Task: estimate the LDA result for TaWMo2C4 (space group P3m1) (at 4.5 GPa).
Answer: density of states within about 0.2 eV of the Fermi level 0.343 states/eV per atom

Task: estimate the HSE06 result for Pt2Fe5Pd3 (space group P2/m) (on the lattice of Mn2Fe5Pd3) (remark: doubtful: the cell isn't fully relaxed).
Answer: density of states within about 0.2 eV of the Fermi level 0.361 states/eV per atom, spin polarisation near the Fermi level -45.28 % and largest spin moment on one atom 3.538 μB